DFT results

- Rb2Mn(HPO4)(H2PO4)F2 (P2_1): r²SCAN+U unit cell volume (Z = 2) 454.7 Å³
- MgCo3Al2 (P4/mmm): PET-OMat-S (machine-learned potential) unit cell volume 73.64 Å³, number of formula units Z 1, volume per atom 12.27 Å³